Simulation summary

1. Mo-Pt compound MoPt [P4/mmm, No. 123]: r²SCAN+rVV10 unit-cell volume (2 atoms) 30.03 Å³, volume per atom 15.02 Å³
2. Ti2VTe4 (titanium vanadium telluride) [P-1, No. 2]: r²SCAN (remark: doubtful: the cells may be in different spin or electronic states, so their differences needn't come from the stated change) unit-cell volume (Z = 1) 175.5 Å³, volume per atom 25.08 Å³
3. HgBe5Te6 (mercury beryllium telluride) [Cm, No. 8]: PET-MAD-S 1.6 (machine-learned potential) unit-cell volume 587.9 Å³, number of formula units Z 2
4. La3NiO [Pnma]: r²SCAN unit-cell volume (Z = 4) 469.8 Å³